First-principles data

Crystal  Symmetry  Method  Result
tetragonal IrAl5  I4/mcm  DFT-r2SCAN  electrons per atom (filled shells, Ir 5d) 8.2; band centre from the Fermi level (filled shells, Ir 5d) -3.90 eV; electrons per atom (filled shells, Al 3p) 2.1; band centre from the Fermi level (filled shells, Al 3p) -3.92 eV
tetragonal AmOI  P4/nmm  r2SCAN+rVV10  electrons per atom (filled shells, Am 6d) 1.3; band centre from the Fermi level (filled shells, Am 6d) -3.85 eV; electrons per atom (filled shells, Am 5f) 6.3; band centre from the Fermi level (filled shells, Am 5f) -0.86 eV; electrons per atom (filled shells, O 2p) 4.7; band centre from the Fermi level (filled shells, O 2p) -4.01 eV
BiAlGeO5  Pbam  DFT-r2SCAN  electrons per atom (filled shells, Bi 6s) 1.8; band centre from the valence band top (filled shells, Bi 6s) -8.23 eV; electrons per atom (filled shells, Bi 6p) 1.2; band centre from the valence band top (filled shells, Bi 6p) -4.47 eV; electrons per atom (filled shells, Al 3p) 0.7; band centre from the valence band top (filled shells, Al 3p) -4.86 eV
triclinic C9H9NNaO7PS  P-1  r2SCAN+rVV10  electrons per atom (filled shells, N 2p) 3.2; band centre from the valence band top (filled shells, N 2p) -6.77 eV; electrons per atom (filled shells, H 1s) 0.7; band centre from the valence band top (filled shells, H 1s) -6.28 eV; electrons per atom (filled shells, S 3p) 3.9; band centre from the valence band top (filled shells, S 3p) -3.52 eV
rhombohedral Rb4CePu3S8  R-3m  r2SCAN+rVV10  electrons per atom (filled shells, Rb 4p) 6.0; band centre from the valence band top (filled shells, Rb 4p) -11.91 eV; electrons per atom (filled shells, Ce 5d) 1.7; electrons per atom (filled shells, Ce 4f) 1.2; band centre from the valence band top (filled shells, Ce 4f) -0.31 eV; electrons per atom (filled shells, Pu 6d) 2.0
tetragonal LiIn2AsSe2  I-4m2  r2SCAN+rVV10  electrons per atom (filled shells, In 5s) 1.0; band centre from the valence band top (filled shells, In 5s) -5.60 eV; electrons per atom (filled shells, In 5p) 1.6; electrons per atom (filled shells, As 4s) 1.5; band centre from the valence band top (filled shells, As 4s) -10.23 eV; electrons per atom (filled shells, As 4p) 3.8
monoclinic Rb3CuHg2F9  C2/m  r2SCAN+U  electrons per atom (filled shells, F 2p) 5.8; band centre from the valence band top (filled shells, F 2p) -3.06 eV
tetragonal MgIn15Sn4  P4/mmm  DFT-r2SCAN  electrons per atom (filled shells, In 5s) 1.3; band centre from the Fermi level (filled shells, In 5s) -4.60 eV; electrons per atom (filled shells, In 5p) 1.8; band centre from the Fermi level (filled shells, In 5p) -3.67 eV; electrons per atom (filled shells, Sn 5s) 1.6; band centre from the Fermi level (filled shells, Sn 5s) -6.49 eV
tetragonal Y2PdIn  P4/mmm  DFT-r2SCAN  electrons per atom (filled shells, Y 4d) 2.0; band centre from the Fermi level (filled shells, Y 4d) -2.18 eV; electrons per atom (filled shells, Pd 4d) 9.3; band centre from the Fermi level (filled shells, Pd 4d) -3.39 eV; electrons per atom (filled shells, In 5s) 1.2; band centre from the Fermi level (filled shells, In 5s) -5.73 eV
Sc2ZrS3  P63/mmc  DFT-r2SCAN  electrons per atom (filled shells, Sc 3d) 2.0; band centre from the Fermi level (filled shells, Sc 3d) -3.66 eV; electrons per atom (filled shells, Zr 4d) 3.1; band centre from the Fermi level (filled shells, Zr 4d) -3.58 eV; electrons per atom (filled shells, S 3p) 4.7; band centre from the Fermi level (filled shells, S 3p) -5.80 eV
trigonal BaScHO2  P3221  DFT-r2SCAN  electrons per atom (filled shells, Ba 5p) 5.9; band centre from the valence band top (filled shells, Ba 5p) -10.92 eV; electrons per atom (filled shells, Sc 3d) 1.4; band centre from the valence band top (filled shells, Sc 3d) -2.07 eV; electrons per atom (filled shells, O 2p) 5.1; band centre from the valence band top (filled shells, O 2p) -1.72 eV
orthorhombic AmPN3  C2221  DFT-r2SCAN  electrons per atom (filled shells, N 2p) 4.1; band centre from the Fermi level (filled shells, N 2p) -3.46 eV